Calculated properties

formula  space group  system  theory  calculated energy gap [eV]  experiment
O2Si  Pnnm  -  DFT-HSE06  7.45  O2Si (amorphous, fused silica): band gap 9.0 eV (298 K)
Bi2ClCrSe4  C2/m  -  DFT-HSE06  1.50  -
PaPuRb2Se4  P2/m  -  DFT-HSE06  0.00  -
CGeSiSn  Cc  at 5 gigapascals  DFT-HSE06  0.47  -
Mn2Cr13S20  P-1  -  DFT-HSE06  1.03  -
NiPu2S5Zr  Cmc21  -  DFT-r2SCAN  0.00  -
CaPdGa  P21/c  +3% biaxial strain in the (100) plane  DFT-r2SCAN  0.00  -
Sr2InNbO6  P21/c  -  DFT-HSE06  5.28  -
Ge2Na2S5  Cmcm  -  DFT-HSE06  3.76  -
YPt2B  P6222  -  DFT-r2SCAN  0.00  -
wurtzite SZn  -  -  DFT-r2SCAN  2.78  band gap 3.91 eV (2H, 2 K, gap at Gamma)
C13H11AgClN3  P-1  -  DFT-HSE06  3.16  -